[r²SCAN] TiCuAl (Imma): cell volume V = 173.6 Å³, number of formula units Z = 4
[r²SCAN] Cu2SiTe3 (Imm2): cell volume V (12 atoms) = 312.3 Å³